First-principles data

According to PBEsol+SOC, GdCuOSe (P4/nmm, no. 129) (remark: other calculations of this phase find no net moment) has a total magnetic moment of 6.96 μB/formula unit.

At the r2SCAN level, Ga2O3 (gallium oxide) (P2_1, no. 4) shows a total magnetic moment of 0.00 μB/formula unit.

At the r2SCAN+rVV10 level, Be3SbF9 (R3) shows a total magnetic moment of 0.00 μB/formula unit.

According to r2SCAN, radium barium manganese oxide (RaBa2Mn2O8) (R-3m, no. 166) has a total magnetic moment of 0.00 μB/formula unit.

At the PBEsol level, scandium manganese germanide (ScMnGe) (P-62m, no. 189) (remark: other calculations of this phase find no net moment) shows a total magnetic moment of 2.04 μB/formula unit.

According to r2SCAN, thallium molybdenum oxide (Tl6Mo2O9) (Fm-3m, no. 225) has a total magnetic moment of 0.00 μB/formula unit.

According to r2SCAN+rVV10, ZrSnS4 (P2/c) has a total magnetic moment of 0.00 μB/formula unit.

According to r2SCAN, hafnium zinc oxide (Hf3ZnO) (Cmcm, no. 63) has a total magnetic moment of 0.00 μB/formula unit.

According to MS-PBEl, Mn4N (Pm-3m) has a total magnetic moment of 13.44 μB/formula unit.

At the r2SCAN level, TiTc2 intermetallic (Cmmm, no. 65) shows a total magnetic moment of 0.00 μB/formula unit.

At the r2SCAN level, strontium rhodium oxide (Sr3Rh2O7) (Pbcn, no. 60) (remark: the magnetic order is undecided) shows a total magnetic moment of 2.00 μB/formula unit.

According to r2SCAN, Fe7Rh intermetallic (Im-3m, no. 229) has a total magnetic moment of 20.06 μB/formula unit.